Formula	Space group	System	Theory	Remark	Result
monoclinic Ba₂Ho(BO₃)₂Cl	P2₁/m, monoclinic	magnesium-on-holmium substitution (MgHo)	r2SCAN with HSE06 band edges	further charges may be stable	unpaired electrons outside 4f shells (charge 0) 1; unpaired electrons outside 4f shells (charge -1) 0.00
Ba2Au7As	P-4m2	-	r2SCAN	-	states at Fermi level with spin-orbit coupling 0.28 per eV per atom